Calculations on Ta5Sn2Si (I4/mcm) with DFT-r2SCAN yield a plasma frequency of 3.15 eV, a rms Fermi velocity of 4.08 ×10⁵ m/s, a resistivity times mean free path of 21.7 ×10⁻¹⁶ Ω m², a lowest plasma frequency of 2.75 eV, a highest plasma frequency of 3.83 eV and a resistivity times mean free path along best axis of 16.1 ×10⁻¹⁶ Ω m². Calculations on Sc₂NSe (No. 166) with DFT-r2SCAN yield a plasma frequency of 3.76 eV, a rms Fermi velocity of 4.39 ×10⁵ m/s, a resistivity times mean free path of 15.8 ×10⁻¹⁶ Ω m², a lowest plasma frequency of 2.23 eV, a highest plasma frequency of 4.33 eV and a resistivity times mean free path along best axis of 12.1 ×10⁻¹⁶ Ω m². With DFT-r2SCAN, we obtain for In₂Ir₃S₂ (No. 166) a plasma frequency of 3.09 eV, a rms Fermi velocity of 3.43 ×10⁵ m/s, a resistivity times mean free path of 18.9 ×10⁻¹⁶ Ω m², a lowest plasma frequency of 2.97 eV, a highest plasma frequency of 3.14 eV and a resistivity times mean free path along best axis of 18.6 ×10⁻¹⁶ Ω m². Calculations on AlGa₁₇Zn₁₁ (No. 8) with DFT-r2SCAN yield a plasma frequency of 4.57 eV, a rms Fermi velocity of 6.64 ×10⁵ m/s, a resistivity times mean free path of 16.8 ×10⁻¹⁶ Ω m², a lowest plasma frequency of 4.39 eV, a highest plasma frequency of 4.68 eV and a resistivity times mean free path along best axis of 16.0 ×10⁻¹⁶ Ω m². Calculations on Re₁₃Ce₈B₁₂ (No. 166) with DFT-r2SCAN yield a plasma frequency of 1.54 eV, a rms Fermi velocity of 1.25 ×10⁵ m/s, a resistivity times mean free path of 28.5 ×10⁻¹⁶ Ω m², a lowest plasma frequency of 1.53 eV, a highest plasma frequency of 1.55 eV and a resistivity times mean free path along best axis of 28.4 ×10⁻¹⁶ Ω m². With r2SCAN+rVV10, we obtain for TiZrTe₃ (No. 36) a plasma frequency of 0.88 eV, a rms Fermi velocity of 2.09 ×10⁵ m/s, a resistivity times mean free path of 148 ×10⁻¹⁶ Ω m², a lowest plasma frequency of 0.65 eV, a highest plasma frequency of 1.21 eV and a resistivity times mean free path along best axis of 90.2 ×10⁻¹⁶ Ω m². With DFT-r2SCAN, we obtain for Ga₄Pd₇Ca₃ (No. 12) a plasma frequency of 3.08 eV, a rms Fermi velocity of 5.07 ×10⁵ m/s, a resistivity times mean free path of 28.4 ×10⁻¹⁶ Ω m², a lowest plasma frequency of 2.27 eV, a highest plasma frequency of 3.95 eV and a resistivity times mean free path along best axis of 18.9 ×10⁻¹⁶ Ω m². With DFT-r2SCAN, we obtain for Y8NiSe4S3 (R-3m) a plasma frequency of 2.50 eV, a rms Fermi velocity of 4.21 ×10⁵ m/s, a resistivity times mean free path of 36.9 ×10⁻¹⁶ Ω m², a lowest plasma frequency of 2.44 eV, a highest plasma frequency of 2.62 eV and a resistivity times mean free path along best axis of 33.2 ×10⁻¹⁶ Ω m². With r2SCAN+rVV10, we obtain for Mn2Se3S (P-3m1) a plasma frequency of 2.04 eV, a rms Fermi velocity of 3.61 ×10⁵ m/s, a resistivity times mean free path of 45.5 ×10⁻¹⁶ Ω m², a lowest plasma frequency of 2.02 eV, a highest plasma frequency of 2.05 eV and a resistivity times mean free path along best axis of 44.2 ×10⁻¹⁶ Ω m². Calculations on Pb₃Rb₅Br₁₂ (No. 189) with r2SCAN+rVV10 yield a plasma frequency of 0.59 eV, a rms Fermi velocity of 1.16 ×10⁵ m/s, a resistivity times mean free path of 176 ×10⁻¹⁶ Ω m², a lowest plasma frequency of 0.43 eV, a highest plasma frequency of 0.82 eV and a resistivity times mean free path along best axis of 99.0 ×10⁻¹⁶ Ω m². With DFT-r2SCAN, we obtain for PdCo₂P (No. 63) a plasma frequency of 3.81 eV, a rms Fermi velocity of 3.83 ×10⁵ m/s, a resistivity times mean free path of 14.7 ×10⁻¹⁶ Ω m², a lowest plasma frequency of 3.51 eV, a highest plasma frequency of 4.04 eV and a resistivity times mean free path along best axis of 13.8 ×10⁻¹⁶ Ω m². With DFT-r2SCAN, we obtain for NiTiScSi₂ (No. 12) a plasma frequency of 2.91 eV, a rms Fermi velocity of 3.28 ×10⁵ m/s, a resistivity times mean free path of 20.0 ×10⁻¹⁶ Ω m², a lowest plasma frequency of 2.58 eV, a highest plasma frequency of 3.26 eV and a resistivity times mean free path along best axis of 15.6 ×10⁻¹⁶ Ω m².